First-principles data

With vdW-DF2, we obtain for PbRuTeO6 (P312) (at 10 GPa) a frequency of the lowest Γ-point optical mode (negative values denote imaginary frequencies) of 85.73 cm-1. With DFT-PBEsol, we obtain for Zn₄Au₂Rh (I4/mmm) a frequency of the lowest Γ-point optical mode (negative values denote imaginary frequencies) of 46.32 cm-1, a phonon contribution to the basal-plane electrical resistivity at 300 K of 27.69 μΩ cm, a phonon-limited resistivity along the c axis at 300 K of 8.914 μΩ cm, an electron-phonon coupling constant λ of 0.324 and an electron mean free path at 300 K of 11.96 nm. With optB88-vdW, we obtain for SnPb₃SeTe₃ (P4/mmm) a frequency of the lowest Γ-point optical mode (negative values denote imaginary frequencies) of -54.14 cm-1. With rVV10, we obtain for α-Bi2SeO5 (Aem2) (-0.8% uniaxial strain along [001]) a frequency of the lowest Γ-point optical mode (negative values denote imaginary frequencies) of 13.25 cm-1. With DFT (LDA), we obtain for rhombohedral boron nitride (biaxially strained by +1% in the (0001) plane) a frequency of the lowest Γ-point optical mode (negative values denote imaginary frequencies) of 730.0 cm-1. With MACE-MPA-0 (machine-learned potential), we obtain for V5WC3 (P3m1) a frequency of the lowest Γ-point optical mode (negative values denote imaginary frequencies) of 50.04 cm-1. Calculations on GaSc₂N₃ (I4/mmm) (under 3 GPa) with DFT-PBEsol yield a frequency of the lowest Γ-point optical mode (negative values denote imaginary frequencies) of 79.64 cm-1. Calculations on trirutile-type Bi₂MgO₆ (+1% axial strain in the [001] direction) with DFT-r2SCAN yield a frequency of the lowest Γ-point optical mode (negative values denote imaginary frequencies) of 68.79 cm-1.